With r²SCAN+rVV10, we obtain for PtIrLa4Se2 in P2/m a N(E_F) with SOC of 0.71 per eV per atom.

Calculations on NpTl2Li2S4 in C2/m with DFT (r2SCAN) yield a magnetization of 0.17 T.

With DFT (r2SCAN), we obtain for KNaLiAs in P63mc a ΔH_f of -0.58 eV per atom.

Calculations on VAgCs2Cl6 in C2/m with r²SCAN+U+rVV10 yield an E_above_hull of 0.0 meV atom⁻¹ and a ρ of 3.79 g/cm^3.

With r²SCAN+rVV10 shifted to the HSE06 gap, we obtain for C6H12N10O3 in P-1 a photon energy hν at the 1 per micron onset of direct absorption of 5.53 eV, a computed absorption onset relative to the band gap of 0.13 eV, a photon energy hν at the 10 per micron onset of direct absorption of 6.18 eV, a direct optical absorption coefficient α at λ = 589 nm of 0.00 per μm and a η_max of an ideal 0.5 μm thick solar cell (direct transitions only) of 0.0 %.

With DFT (r2SCAN), we obtain for W3BiTl2O12 in R-3m a ρλ along the worst axis of 178 ×10⁻¹⁶ Ω m² and a spin polarization P of the electric current of 17 %.

With r²SCAN with HSE06 band edges, we obtain for a Sn dopant on a Ge site in ordered Ge0.3125Si0.6875 in P1 (1a site, fractional coordinates 0.49, 0.43, 0.69, growth limit where the defect forms most readily) an E_form (E_F at midgap) of 0.44 eV.

Calculations on OsSe4 in C2/m with DFT (r2SCAN) yield a ΔH_f of -0.06 eV per atom.

Calculations on ZnPtRuTi in F-43m with DFT (r2SCAN) yield a wavelength at the reflectance minimum of 540 nm and a minimum reflectance of the dip of 47 %.

With DFT (r2SCAN), we obtain for the VP4/F-terminated diamond (100) interface an interfacial energy of -3.28 J m-2.

Calculations on LiCo2Si in Fm-3m with HSEsol yield a volume per atom of 9.5 Å³/atom.

Calculations on ordered RbVBr2.5Cl0.5 in Amm2 with HISS (remark: not the ground state) yield a computed E_g of 4.52 eV.